{"formula": "TaV2N3", "sg": "R32", "xc": "PBEsol+DMFT", "Sommerfeld coefficient γ [mJ/(mol K²)]": 1.128}
{"formula": "Ag₂SrZn₂", "sg": "P4/nmm, no. 129", "xc": "r2SCAN meta-GGA", "ΔE_hull [meV per atom]": 41, "atomisation energy per atom [eV atom⁻¹]": 2.30, "total DOS at the Fermi energy [per eV per atom]": 0.47, "bare Sommerfeld coefficient [mJ/(mol K²)]": 5.50, "density [g/cc]": 6.64}
{"formula": "SiSr₂Zn₂", "sg": "C2/m, no. 12", "xc": "r2SCAN meta-GGA", "ΔE_hull [meV per atom]": 38, "atomisation energy per atom [eV atom⁻¹]": 2.60, "total DOS at the Fermi energy [per eV per atom]": 0.41, "bare Sommerfeld coefficient [mJ/(mol K²)]": 4.85, "density [g/cc]": 4.17}
{"formula": "Ag₇F₁₂Zn", "sg": "R3̄, no. 148", "xc": "r2SCAN meta-GGA", "constant-volume heat capacity at 50 K [J/(mol K)]": 172, "constant-volume heat capacity at 100 K [J/(mol K)]": 306, "constant-volume heat capacity at 200 K [J/(mol K)]": 424, "constant-volume heat capacity at 298 K [J/(mol K)]": 460, "constant-volume heat capacity at 600 K [J/(mol K)]": 488, "constant-volume heat capacity at 1000 K [J/(mol K)]": 496}